{"compound": "YCu5Al", "space_group": "Pnma", "method": "DFT (r2SCAN)", "average partial charge on yttrium by Bader partitioning [e]": 1.70, "average partial charge on copper by Bader partitioning [e]": -0.55, "average partial charge on aluminum by Bader partitioning [e]": 1.06}
{"compound": "K₂Zn₃(SeO₃)₄", "space_group": "C2/c, no. 15", "method": "DFT (r2SCAN)", "average partial charge on potassium by Bader partitioning [e]": 0.89, "average partial charge on zinc by Bader partitioning [e]": 1.37, "average partial charge on selenium by Bader partitioning [e]": 2.04, "average partial charge on oxygen by Bader partitioning [e]": -1.17}
{"compound": "CaPd₂Ga₃", "space_group": "P6/mmm, no. 191", "method": "DFT (r2SCAN)", "average partial charge on calcium by Bader partitioning [e]": 1.42, "average partial charge on palladium by Bader partitioning [e]": -0.87, "average partial charge on gallium by Bader partitioning [e]": 0.11}
{"compound": "Ta₂V₄Si₃C₃", "space_group": "C2/c, no. 15", "method": "DFT (r2SCAN)", "average partial charge on tantalum by Bader partitioning [e]": 1.54, "average partial charge on vanadium by Bader partitioning [e]": 1.23, "average partial charge on silicon by Bader partitioning [e]": -0.84, "average partial charge on carbon by Bader partitioning [e]": -1.82}
{"compound": "Ho3Pd4Ge4", "space_group": "Immm", "method": "DFT (r2SCAN)", "average partial charge on holmium by Bader partitioning [e]": 1.64, "average partial charge on palladium by Bader partitioning [e]": -0.68, "average partial charge on germanium by Bader partitioning [e]": -0.55}
{"compound": "Fe₃Ni₄Pt₄", "space_group": "Immm, no. 71", "method": "DFT (r2SCAN)", "average partial charge on iron by Bader partitioning [e]": 0.75, "average partial charge on nickel by Bader partitioning [e]": 0.16, "average partial charge on platinum by Bader partitioning [e]": -0.72}
{"compound": "Y₁₀RuCd₃", "space_group": "P6₃/mmc, no. 194", "method": "DFT (r2SCAN)", "average partial charge on ruthenium by Bader partitioning [e]": -3.19, "average partial charge on cadmium by Bader partitioning [e]": -1.98}
{"compound": "SrAgBi", "space_group": "P6₃/mmc, no. 194", "method": "r²SCAN+rVV10", "average partial charge on strontium by Bader partitioning [e]": 1.42, "average partial charge on silver by Bader partitioning [e]": -0.41, "average partial charge on bismuth by Bader partitioning [e]": -1.02}
{"compound": "Tl₂MgMnCl₆", "space_group": "P2₁/c, no. 14", "method": "r²SCAN+U+rVV10", "average partial charge on thallium by Bader partitioning [e]": 0.79, "average partial charge on magnesium by Bader partitioning [e]": 1.74, "average partial charge on manganese by Bader partitioning [e]": 1.48, "average partial charge on chlorine by Bader partitioning [e]": -0.80}
{"compound": "Ca₅LaIn₃", "space_group": "P6₃/mcm, no. 193", "method": "DFT (r2SCAN)", "average partial charge on calcium by Bader partitioning [e]": 1.23, "average partial charge on lanthanum by Bader partitioning [e]": 0.99, "average partial charge on indium by Bader partitioning [e]": -2.39}
{"compound": "Mn7GeN2", "space_group": "P4/mmm", "method": "DFT (r2SCAN)", "average partial charge on manganese by Bader partitioning [e]": 0.61, "average partial charge on germanium by Bader partitioning [e]": -0.96, "average partial charge on nitrogen by Bader partitioning [e]": -1.66}
{"compound": "Ba2ScF8", "space_group": "C2/m", "method": "DFT (r2SCAN)", "average partial charge on barium by Bader partitioning [e]": 1.74, "average partial charge on scandium by Bader partitioning [e]": 2.26, "average partial charge on fluorine by Bader partitioning [e]": -0.72}
{"compound": "Ni₄Pt₇", "space_group": "P-1, no. 2", "method": "DFT (r2SCAN)", "average partial charge on nickel by Bader partitioning [e]": 0.46, "average partial charge on platinum by Bader partitioning [e]": -0.27}
{"compound": "Mg5Pd", "space_group": "P4/mmm", "method": "DFT (r2SCAN)", "average partial charge on magnesium by Bader partitioning [e]": 0.52, "average partial charge on palladium by Bader partitioning [e]": -2.59}
{"compound": "Fe6RhPd12", "space_group": "R-3", "method": "DFT (r2SCAN)", "average partial charge on iron by Bader partitioning [e]": 0.67, "average partial charge on rhodium by Bader partitioning [e]": 0.03, "average partial charge on palladium by Bader partitioning [e]": -0.34}
{"compound": "CeMgTl", "space_group": "P-62m, no. 189", "method": "DFT (r2SCAN)", "average partial charge on cerium by Bader partitioning [e]": 1.31, "average partial charge on magnesium by Bader partitioning [e]": 1.26, "average partial charge on thallium by Bader partitioning [e]": -2.57}